Calculated properties

Mo₂Co₅Ir (Amm2)
functional: rev-vdW-DF2
magnetization M: 0.2 μB per atom

Zr3SiC2 (P63/mmc)
functional: r²SCAN
magnetization M: 0.0 μB per atom

C₅H₇ClN₂NiO₄ (Pna2₁)
functional: r2SCAN+rVV10
magnetization M: 0.1 μB per atom

BaVC (P4/nmm)
functional: r²SCAN
remark: the magnetic order is undecided
magnetization M: 0.0 μB per atom